crystal & symmetry & system & method & remark & result \\
\hline
a-SrTiO (atomic ratio Sr:Ti:O = 20:20:60) & - & tantalum substituting for titanium (Ta$_{\mathrm{Ti}}$), mean across sites & DFT-HSE06 & this method failed its lab check; a learned potential made the glass; only 1 of 6 sites gave a value & effective electron–electron correlation energy U (charge state 0) -0.09 eV \\
CaTaNbIr2 & I-4m2 & - & DFT-r2SCAN & - & Ca 3d partial density of states at the Fermi level per eV per Ca atom 0.37; Ta 5d partial density of states at the Fermi level per eV per Ta atom 0.62; Nb 4d partial density of states at the Fermi level per eV per Nb atom 0.69; Ir 5d partial density of states at the Fermi level per eV per Ir atom 0.18 \\